InGeSe (R-3m, rhombohedral), substitutional Br impurity at the Se site (BrSe)
functional: r2SCAN+rVV10 with HSE06 band edges
trap level Et − Ev (+1/0): 0.74 eV
trap depth Ec − Et (+1/0): 0.01 eV

Te2O5 (P2_1, monoclinic), substitutional F impurity at the O site (FO), site 2a at 0.12 0.35 0.49
functional: DD-RSH-CAM
trap level Et − Ev (+1/-1): 3.42 eV
trap depth Ec − Et (+1/-1): 0.85 eV

monoclinic Bi4Ti3O12, substitutional Pb impurity at the Bi site (PbBi), site 2a at 0.45 0.25 0.74
functional: DD-RSH-CAM
trap level Et − Ev (+1/-1): 1.41 eV
trap depth Ec − Et (+1/-1): 2.98 eV

Ge4Se3S (P-1, triclinic), substitutional N impurity at the S site (NS)
functional: HSE06 hybrid DFT
remark: further charges may be stable
trap level Et − Ev (0/-1): 0.11 eV
trap depth Ec − Et (0/-1): 1.35 eV

amorphous Ga2O3, Zr on Ga's site, mean over sites
functional: HSE06 hybrid DFT
remark: this method failed its lab check; a learned potential made the glass; only 2 of 6 sites gave a value
trap level Et − Ev (+1/-1): 4.18 eV
trap depth Ec − Et (+1/-1): -0.45 eV

wurtzite InSb, substitutional Sn impurity at the Sb site (SnSb)
functional: HSE06 hybrid DFT
trap level Et − Ev (0/-1): 0.03 eV
trap depth Ec − Et (0/-1): 0.34 eV

Ba(PF6)F (P-1), O on F's site, site 2i at 0.4 0.69 0.25
functional: r2SCAN with HSE06 band edges
trap level Et − Ev (+1/0): 1.38 eV
trap depth Ec − Et (+1/0): 7.31 eV
trap level Et − Ev (0/-1): 3.00 eV
trap depth Ec − Et (0/-1): 5.69 eV

Ca4LaO(BO3)3 (Cm), Li on Ca's site, site 4b at 0.13 0.32 0.34
functional: HSE06 hybrid DFT
remark: further charges may be stable
trap level Et − Ev (0/-1): 0.63 eV
trap depth Ec − Et (0/-1): 5.43 eV

AuAlSe2 (Ibam), interstitial H
functional: HSE06 hybrid DFT
remark: further charges may be stable
trap level Et − Ev (+1/-1): 0.86 eV
trap depth Ec − Et (+1/-1): 1.18 eV

CdCON2H4Cl2 (P-1, triclinic), O vacancy (VO)
functional: r2SCAN+rVV10 with HSE06 band edges
remark: further charges may be stable
trap level Et − Ev (+2/0): 1.43 eV
trap depth Ec − Et (+2/0): 3.82 eV

Zn2SnSe4 (I-4, tetragonal), substitutional Sb impurity at the Sn site (SbSn)
functional: HSE06 hybrid DFT
trap level Et − Ev (+1/0): 1.21 eV
trap depth Ec − Et (+1/0): 0.56 eV
trap level Et − Ev (0/-1): 1.57 eV
trap depth Ec − Et (0/-1): 0.20 eV

InNbO4 (C2/m, monoclinic), In-on-Nb antisite defect (InNb)
functional: HSE06 hybrid DFT
trap level Et − Ev (-1/-2): 2.14 eV
trap depth Ec − Et (-1/-2): 2.91 eV